At the vdW-DF3-opt2 level, AgAuTe<sub>4</sub> (P2/c) shows a unit cell volume (Z = 2) of 333.5 Å³.